DFT results

compound; space group; method; E_f [eV per atom]
BeHg3S4; I-42m; r2SCAN meta-GGA; -0.5
ZrTa3C4; I4/mmm; r2SCAN meta-GGA; -0.8